{"formula": "F5GdK2", "sg": "Pnma, no. 62", "xc": "r2SCAN meta-GGA", "volume [Å³ per atom]": 16.3}
{"formula": "AsKRh2Sb", "sg": "I4mm, no. 107", "xc": "r2SCAN meta-GGA", "volume [Å³ per atom]": 23.4}
{"formula": "Al6NbTi", "sg": "Cmme, no. 67", "case": "at 2 GPa", "xc": "r2SCAN meta-GGA", "volume [Å³ per atom]": 15.4}
{"formula": "K3Se8U3V", "sg": "R-3m, no. 166", "xc": "r²SCAN+rVV10", "volume [Å³ per atom]": 30.0}